{"compound": "FePdTeO6", "space_group": "P4_2nm", "method": "PBEsol+U", "strongest infrared line [cm-1]": 591, "strongest infrared line's intensity [km/mol]": 2440, "total infrared intensity [km/mol]": 8337, "highest polar longitudinal frequency [cm-1]": 675}
{"compound": "BaTi3(BO3)4", "space_group": "C2", "method": "r2SCAN+U and HSE06", "strongest infrared line [cm-1]": 1344, "strongest infrared line's intensity [km/mol]": 3467, "total infrared intensity [km/mol]": 27284, "highest polar longitudinal frequency [cm-1]": 1460}
{"compound": "Na3WO4Cl", "space_group": "P4/nmm", "method": "r2SCAN", "strongest infrared line [cm-1]": 841, "strongest infrared line's intensity [km/mol]": 1253, "total infrared intensity [km/mol]": 2765, "highest polar longitudinal frequency [cm-1]": 911}
{"compound": "CuMoF6", "space_group": "P-1", "method": "PBEsol+U", "strongest infrared line [cm-1]": 522, "strongest infrared line's intensity [km/mol]": 786, "total infrared intensity [km/mol]": 2770, "highest polar longitudinal frequency [cm-1]": 665}
{"compound": "CsYbCl3", "space_group": "Pm-3m", "method": "r2SCAN+rVV10 and r2SCAN", "strongest infrared line [cm-1]": 251, "strongest infrared line's intensity [km/mol]": 309, "total infrared intensity [km/mol]": 578, "highest polar longitudinal frequency [cm-1]": 274}
{"compound": "MgB2C2", "space_group": "Pnnm", "method": "r2SCAN", "strongest infrared line [cm-1]": 1160, "strongest infrared line's intensity [km/mol]": 2271, "total infrared intensity [km/mol]": 5640, "highest polar longitudinal frequency [cm-1]": 1275}
{"compound": "Ba2GeO4", "space_group": "P2_1/c", "method": "r2SCAN", "strongest infrared line [cm-1]": 701, "strongest infrared line's intensity [km/mol]": 547, "total infrared intensity [km/mol]": 4071, "highest polar longitudinal frequency [cm-1]": 798}
{"compound": "AlSbO4", "space_group": "I4_1md", "method": "r2SCAN", "strongest infrared line [cm-1]": 526, "strongest infrared line's intensity [km/mol]": 1505, "total infrared intensity [km/mol]": 4827, "highest polar longitudinal frequency [cm-1]": 830}
{"compound": "CuCdCl4·4H2O", "space_group": "P-1", "method": "r2SCAN+rVV10 and HSE06", "strongest infrared line [cm-1]": 3286, "strongest infrared line's intensity [km/mol]": 4661, "total infrared intensity [km/mol]": 14971, "highest polar longitudinal frequency [cm-1]": 3674}
{"compound": "Ba2Ca2Bi2Se", "space_group": "I4/mmm", "method": "r2SCAN+rVV10 and r2SCAN", "strongest infrared line [cm-1]": 71, "strongest infrared line's intensity [km/mol]": 436, "total infrared intensity [km/mol]": 1812, "highest polar longitudinal frequency [cm-1]": 342}
{"compound": "Ca2SiO3Cl2", "space_group": "I4/m", "method": "r2SCAN", "strongest infrared line [cm-1]": 1023, "strongest infrared line's intensity [km/mol]": 851, "total infrared intensity [km/mol]": 4455, "highest polar longitudinal frequency [cm-1]": 1082}
{"compound": "Sr2GeO4", "space_group": "Fddd", "method": "r2SCAN", "strongest infrared line [cm-1]": 685, "strongest infrared line's intensity [km/mol]": 609, "total infrared intensity [km/mol]": 3583, "highest polar longitudinal frequency [cm-1]": 770}
{"compound": "Rb2P2S6", "space_group": "Immm", "method": "r2SCAN+rVV10 and r2SCAN", "strongest infrared line [cm-1]": 538, "strongest infrared line's intensity [km/mol]": 1110, "total infrared intensity [km/mol]": 2696, "highest polar longitudinal frequency [cm-1]": 693}
{"compound": "Sr2CoWO6", "space_group": "P-1", "method": "r2SCAN+U and HSE06", "strongest infrared line [cm-1]": 610, "strongest infrared line's intensity [km/mol]": 1409, "total infrared intensity [km/mol]": 10242, "highest polar longitudinal frequency [cm-1]": 766}
{"compound": "SrS4O13", "space_group": "C2/c", "method": "r2SCAN", "strongest infrared line [cm-1]": 1406, "strongest infrared line's intensity [km/mol]": 1147, "total infrared intensity [km/mol]": 9889, "highest polar longitudinal frequency [cm-1]": 1449}
{"compound": "pyrochlore Sm2Sn2O7", "method": "r2SCAN", "strongest infrared line [cm-1]": 354, "strongest infrared line's intensity [km/mol]": 4733, "total infrared intensity [km/mol]": 8581, "highest polar longitudinal frequency [cm-1]": 680}
{"compound": "CaPO3F·2H2O", "space_group": "P-1", "method": "r2SCAN+rVV10 and r2SCAN", "strongest infrared line [cm-1]": 3221, "strongest infrared line's intensity [km/mol]": 1635, "total infrared intensity [km/mol]": 9212, "highest polar longitudinal frequency [cm-1]": 3703}
{"compound": "LiC3O3N3H3Cl", "space_group": "R3m", "method": "r2SCAN+rVV10 and r2SCAN", "strongest infrared line [cm-1]": 3103, "strongest infrared line's intensity [km/mol]": 7371, "total infrared intensity [km/mol]": 14595, "highest polar longitudinal frequency [cm-1]": 3200}
{"compound": "Y3SbO3", "space_group": "C2/m", "method": "r2SCAN", "strongest infrared line [cm-1]": 359, "strongest infrared line's intensity [km/mol]": 1899, "total infrared intensity [km/mol]": 7723, "highest polar longitudinal frequency [cm-1]": 590}